At the r2SCAN with HSE06 band edges level, a Cd antisite on the Hg site in HgCd2O3 (space group R-3m) (in equilibrium with the phases into which the crystal would decompose) shows a formation energy in the 0 charge state with the Fermi level at the valence band maximum of 1.06 eV.